Simulation summary

Q: What does r2SCAN+rVV10 give for Fe3KO6 in C2/m?
A: The cell volume V (20 atoms) is 279.6 Å³.

Q: What does r2SCAN+D3(BJ) give for Ir6TaW in P-6m2?
A: The cell volume V is 115.7 Å³ and the number of atoms in the cell is 8.

Task: estimate the r²SCAN result for AgAuInSn in P4_2/mmc.
Answer: cell volume V (Z = 2) 168.6 Å³

Q: What does PET-MAD-S 1.6 (machine-learned potential) give for niobium phosphide (NbP) in I4_1md?
A: The cell volume V (8 atoms) is 127.8 Å³ and the volume per atom is 15.98 Å³.

Q: What does PET-OMAD-S (machine-learned potential) give for HIK2 in P4/mmm?
A: The cell volume V (4 atoms) is 147.1 Å³.

Task: estimate the GGA-PBEsol result for AgCu2VSe4 in P-42m.
Answer: cell volume V (Z = 1) 183.1 Å³

Q: What does r2SCAN+D4 give for GaIn3S4 in P3m1?
A: The cell volume V is 202.2 Å³, the number of atoms in the cell is 8 and the volume per atom is 25.27 Å³.

Task: estimate the r²SCAN result for CuNiZn2 in P4/mmm.
Answer: cell volume V (Z = 1) 47.96 Å³

Task: estimate the r²SCAN result for AlAs4CuSi2 in I-4.
Answer: cell volume V 337.0 Å³ and number of formula units Z 2

Q: What does HSE give for AlAs3BGa in Imm2?
A: The cell volume V is 235.2 Å³ and the number of atoms in the cell is 12.

Q: What does r²SCAN give for Ag2GaInS4 in I-42m?
A: The cell volume V is 367.4 Å³ and the number of atoms in the cell is 16.

Q: What does optB88-vdW give for AlCTi3 in Pm-3m?
A: The cell volume V is 73.39 Å³, the number of formula units Z is 1 and the volume per atom is 14.68 Å³.

Task: estimate the vdW-DF2 result for scheelite scandium vanadate.
Answer: cell volume V (24 atoms) 268.9 Å³

Task: estimate the PET-OMATPES (a learned potential that was trained on r2SCAN), at its own relaxed structure and not DFT's result for FeB-type thorium monosilicide.
Answer: cell volume V 195.4 Å³, number of formula units Z 4 and volume per atom 24.43 Å³

Task: estimate the MACE-MPA-0 (machine-learned potential) result for BiLaMgSb in P4/nmm.
Answer: cell volume V 234.3 Å³, number of atoms in the cell 8 and volume per atom 29.29 Å³

Q: What does r2SCAN+rVV10 give for O10RhSi4 in P4/ncc?
A: The cell volume V is 806.3 Å³ and the number of atoms in the cell is 60.

Task: estimate the HSE result for cupric oxide (CuO) in P4_2/mmc.
Answer: cell volume V (Z = 2) 43.51 Å³

Q: What does GGA-PBE give for Ge3Si2Sn3 in Cm?
A: The cell volume V is 462.9 Å³ and the number of atoms in the cell is 16.

Task: estimate the HSE result for Co3P2Rh2Sr in Cm.
Answer: cell volume V 228.7 Å³ and number of formula units Z 2

Q: What does GGA-PBE give for La2Au2SnAs in P-6m2?
A: The cell volume V is 153.7 Å³ and the number of formula units Z is 1.

Q: What does r2SCAN+D3(BJ) give for boron nitride (BN) in P6_3/mmc?
A: The cell volume V (4 atoms) is 21.33 Å³.

Q: What does r2SCAN+rVV10 give for In2Mg3S6 in P3m1?
A: The cell volume V is 252.7 Å³, the number of atoms in the cell is 11 and the volume per atom is 22.97 Å³.

Q: What does r2SCAN+rVV10 give for AgTa2Te6Y in P-1?
A: The cell volume V (60 atoms) is 1712 Å³.

Task: estimate the r2SCAN+D3(BJ) result for carbon dioxide (CO2) in I-4m2.
Answer: cell volume V (Z = 8) 190.0 Å³

Task: estimate the r²SCAN result for InN4Sc3 in I4/mmm.
Answer: cell volume V (16 atoms) 188.6 Å³ and volume per atom 11.79 Å³

Task: estimate the r2SCAN+U result for CuMn2O5 in C2/c.
Answer: cell volume V 309.1 Å³ and number of formula units Z 4

Task: estimate the rev-vdW-DF2 result for Pt2Se10Sn2V in P-3m1.
Answer: cell volume V 341.9 Å³ and number of formula units Z 1

Q: What does MEAM (force field) give for CrNi5 in P4/mmm?
A: The cell volume V is 66.52 Å³ and the number of formula units Z is 1.

Q: What does GGA-PBEsol give for Cd2Hg2MgTe5 in I-4m2?
A: The cell volume V is 682.9 Å³ and the number of formula units Z is 2.

Task: estimate the r²SCAN result for HfMoO4 in C2/m.
Answer: cell volume V 274.6 Å³, number of formula units Z 4 and volume per atom 11.44 Å³

Q: What does PET-MAD-S 1.6 (machine-learned potential) give for Ca2CuLa in P4mm?
A: The cell volume V (Z = 1) is 127.0 Å³ and the volume per atom is 31.76 Å³.

Task: estimate the HSE result for BInPSb in P3m1.
Answer: cell volume V (Z = 1) 86.50 Å³